Computed values

r²SCAN gives F1 N1 Pa1 (No. 166) a magnitude of the Pa spin magnetic moment with spin-orbit coupling of 0.35 Bohr magnetons. r²SCAN+rVV10 predicts that amorphous Ge13Te25Se62 (at.%) (remark: a learned potential made the glass; this method failed its lab check; its conductivities tend to be low) has an Allen-Feldman thermal conductivity at 300 K of 0.131 W m-1 K-1 and a coefficient of thermal diffusivity at 300 K of 0.106 mm²/s. r²SCAN predicts that In2 Ni1 Zr1 (No. 63) has a Ni–In nearest-neighbor distance of 2.59 Å and a Zr–Ni nearest-neighbor distance of 2.82 Å. HSEsol gives C3H5N9 (P-1) (-3% biaxial strain in the (001) plane) (remark: doubtful) a directional harmonic mean hole mass ⟨1/mh*⟩⁻¹ of 4.845 m_e. r²SCAN+rVV10 with HSE06 band edges gives P63/mmc Hf(10-11) on Pm-3m SrZrO3(110) (remark: this method failed a lab check: a barrier's change between two metals on one substrate) an electron injection barrier of 0.259 eV and a hole injection barrier of 4.59 eV. r²SCAN gives AgPtSbO6 (P-31c) a Neel temperature of 114 K, a magnetic transition temperature from mean-field theory (MFT) of 138 K, a Weiss temperature θW of -72 K, an energy span of the magnon dispersion of 73 meV and a smallest spin wave velocity of 30 km s⁻¹. r²SCAN with HSE06 band edges gives a substitutional beryllium impurity at the boron site (Be(B)) in B4 O11 Sc2 Sr2 (No. 2) (Wyckoff position 2i (0.15, 0.84, 0.9), at the chemical potential limit that most favours the defect) (remark: further charges may be stable) a formation energy in the +1 charge state with the Fermi level at the valence band maximum of 1.61 eV, a formation energy in the 0 charge state with the Fermi level at the valence band maximum of 2.13 eV and a formation energy in the -1 charge state with the Fermi level at the valence band maximum of 3.38 eV. r²SCAN predicts that CuAl2-type Ta2Ni ((001)-plane biaxial strain: -3%) has an out-of-plane strain ε⊥ for the (001) orientation of 2.287 %. r²SCAN+rVV10 predicts that K2 Se3 Te1 (No. 14) has a ΔE_hull of 8 meV atom⁻¹, a cohesion energy of 2.91 eV per atom, a ρ_calc of 3.55 g/cm³ and a DFT+SOC formation energy of -0.826 eV per atom. r²SCAN gives C16H11N3 (No. 2) (at 1 GPa) a directional harmonic mean hole mass ⟨1/mh*⟩⁻¹ of 2.067 m_e. r²SCAN gives Mn1 Zr5 (No. 12) a Zr 4d contribution to N(EF) in states per eV per Zr atom of 1.19 and a Mn 3d contribution to N(EF) in states per eV per Mn atom of 0.91. HSE06 predicts that Ca1 Cu1 O4 Pt1 (No. 15) has a calculated band gap of 2.84 eV. r²SCAN gives a (11-23)-oriented Ag4 O12 Sb3 Ta1 surface (No. 160) (remark: may be polar) an E_surf of 1.23 J m-2. r²SCAN+rVV10 with HSE06 band edges gives cubic FeSi(110) with a tetragonal ZrO2(100) overlayer an Ev(ZrO2) - Ev(FeSi) of -3.37 eV and an Ec(ZrO2) - Ec(FeSi) of 0.87 eV. r²SCAN predicts that Ir4 Pt1 (No. 71) has an interband imaginary permittivity ε″ at 0.5 eV of 196, an interband imaginary permittivity ε″ at 0.75 eV of 97, an interband imaginary permittivity ε″ at 1 eV of 57, an interband imaginary permittivity ε″ at 1.25 eV of 42, an interband imaginary permittivity ε″ at 1.5 eV of 37 and an interband imaginary permittivity ε″ at 2 eV of 31. r²SCAN predicts that Al3 Ga1 Se6 (No. 8) has a heat of formation of -0.92 eV per atom.